Computed values

When a missing In atom in ordered In0.25Ga0.75N (space group Cm) is calculated with r2SCAN with HSE06 band edges (remark: further charges may be stable), the (3+/+) CTL above the VBM is 0.86 eV, the (3+/+) CTL below the CBM is 1.32 eV, the (+/0) CTL above the VBM is 0.94 eV, the (+/0) CTL below the CBM is 1.25 eV, the (0/-) CTL above the VBM is 1.35 eV and the (0/-) CTL below the CBM is 0.83 eV. When Li on Mg's site in MgZnSn2As4 (space group I-4) is calculated with HSE06, the (0/-) CTL above the VBM is 0.02 eV and the (0/-) CTL below the CBM is 0.95 eV. When a missing O atom in Ca2O4Sn (space group Pbam) (site 4g at 0.23 0.05 0) is calculated with DD-RSH-CAM (remark: further charges may be stable), the (2+/+) CTL above the VBM is 3.92 eV, the (2+/+) CTL below the CBM is 2.04 eV, the (+/0) CTL above the VBM is 4.22 eV and the (+/0) CTL below the CBM is 1.74 eV. When substitutional Li on the Sr site in SSr3Te2 (space group I4/mmm) (site 2a at 0 0 0) is calculated with r2SCAN+rVV10 with HSE06 band edges (remark: further charges may be stable), the (0/-) CTL above the VBM is 0.22 eV and the (0/-) CTL below the CBM is 2.28 eV. When the O self-interstitial in GeO4Sr2 (space group Pna21) is calculated with HSE06, the (2+/+) CTL above the VBM is 0.74 eV, the (2+/+) CTL below the CBM is 4.74 eV, the (+/0) CTL above the VBM is 0.78 eV, the (+/0) CTL below the CBM is 4.69 eV, the (0/2-) CTL above the VBM is 2.55 eV and the (0/2-) CTL below the CBM is 2.92 eV. When a missing B atom in Ag3BO3 (space group R-3c) is calculated with HSE06 (remark: further charges may be stable), the (-/3-) CTL above the VBM is 2.04 eV and the (-/3-) CTL below the CBM is 0.17 eV. We ran r2SCAN+rVV10 with HSE06 band edges on substitutional As on the Se site in GeInSe (space group R-3m) and found that its (0/-) CTL above the VBM is 0.02 eV and its (0/-) CTL below the CBM is 0.72 eV. We ran r2SCAN with HSE06 band edges on the Ge self-interstitial in trigonal F6GeK2 and found that its (-/2-) CTL above the VBM is 7.62 eV and its (-/2-) CTL below the CBM is 1.12 eV. We ran HSE06 on a missing C atom in C14H8Cu2N6O (space group C2/c) (site 8f at 0.05 0.29 0.44) (remark: further charges may be stable) and found that its (0/-) CTL above the VBM is 0.49 eV and its (0/-) CTL below the CBM is 1.36 eV. We ran HSE06 on a complex of substitutional B on the Be site and a missing O atom in wurtzite BeO (remark: B_Be–v_O can rearrange into a lower defect) and found that its (3+/+) CTL above the VBM is 3.38 eV, its (3+/+) CTL below the CBM is 6.20 eV, its (+/-) CTL above the VBM is 6.77 eV and its (+/-) CTL below the CBM is 2.81 eV. We ran HSE06 on Sb on Bi's site in Bi3SbO7 (space group P-1) (site 2i at 0.26 0.5 0.88) (remark: further charges may be stable) and found that its (2+/0) CTL above the VBM is 1.16 eV and its (2+/0) CTL below the CBM is 2.37 eV. We ran r2SCAN with HSE06 band edges on a missing Ge atom in Ca2Ge3O8 (space group C2/m) (site 4h at 0 0.26 0.5) and found that its (3-/4-) CTL above the VBM is 3.37 eV and its (3-/4-) CTL below the CBM is 1.69 eV. When substitutional O on the As site in Al2As4Sr3 (space group C2/c) (site 8f at 0.16 0.08 0.57) is calculated with r2SCAN+rVV10 with HSE06 band edges (remark: further charges may be stable), the (+/-) CTL above the VBM is 1.33 eV and the (+/-) CTL below the CBM is 0.44 eV. We ran HSE06 on substitutional C on the N site in Hf2N2O (space group I4/mmm) and found that its (+/0) CTL above the VBM is 0.42 eV, its (+/0) CTL below the CBM is 2.61 eV, its (0/-) CTL above the VBM is 1.06 eV and its (0/-) CTL below the CBM is 1.96 eV. When a complex of substitutional N on the O site and a missing O atom in GaInO4Zn (space group P2/m) (an ordered alloy) is calculated with HSE06, the (2+/+) CTL above the VBM is 1.02 eV, the (2+/+) CTL below the CBM is 1.96 eV, the (+/-) CTL above the VBM is 2.86 eV and the (+/-) CTL below the CBM is 0.12 eV. We ran DD-RSH-CAM on the Te self-interstitial in CsNaTe (space group P4/nmm) (remark: further charges may be stable) and found that its (0/2-) CTL above the VBM is 2.84 eV and its (0/2-) CTL below the CBM is 0.97 eV. We ran r2SCAN with HSE06 band edges on the O self-interstitial in beta-Ga2O3 (space group C2/m) and found that its (-/2-) CTL above the VBM is 3.16 eV and its (-/2-) CTL below the CBM is 1.02 eV. We ran r2SCAN with HSE06 band edges on substitutional Mg on the Ga site in Ag2Ga2S3Te (space group C2) and found that its (0/-) CTL above the VBM is 0.10 eV and its (0/-) CTL below the CBM is 1.82 eV. When a complex of substitutional Al on the Si site and substitutional B on the Si site in alpha-quartz O2Si (space group P3221) is calculated with PBE0, the (-/2-) CTL above the VBM is 4.03 eV. We ran HSE06 on a missing Sn atom in As4Mg2SiSn (space group I-4) (remark: further charges may be stable) and found that its (3-/4-) CTL above the VBM is 1.88 eV and its (3-/4-) CTL below the CBM is 0.01 eV. We ran PBE0 on Be on Al's site next to interstitial H in wurtzite AlN (space group P63mc) and found that its (0/2-) CTL above the VBM is 4.82 eV. We ran r2SCAN with HSE06 band edges on a missing Ga atom in GaInO3 (space group R-3) and found that its (2-/3-) CTL above the VBM is 2.40 eV and its (2-/3-) CTL below the CBM is 1.02 eV. When the Al self-interstitial in AlF3 (space group P4/nmm) is calculated with HSE06 (remark: further charges may be stable), the (3+/+) CTL above the VBM is 5.21 eV, the (3+/+) CTL below the CBM is 4.82 eV, the (+/0) CTL above the VBM is 8.07 eV, the (+/0) CTL below the CBM is 1.95 eV, the (0/-) CTL above the VBM is 8.35 eV and the (0/-) CTL below the CBM is 1.68 eV. When a missing F atom in Ruddlesden-Popper F7K3Zn2 (site 2b at 0 0 0.5) is calculated with r2SCAN with HSE06 band edges, the (+/-) CTL above the VBM is 4.88 eV and the (+/-) CTL below the CBM is 1.75 eV.